Computed values

crystal  space group  method  result
ordered Hf0.75Ti0.25RhAs  P-43m, No. 215  hybrid DFT (HSE06)  calculated bandgap energy 1.38 eV
VNiAl  Cmcm  DFT (r2SCAN)  450 nm reflectance 49 %; 550 nm reflectance 54 %; 633 nm reflectance 54 %; 650 nm reflectance 54 %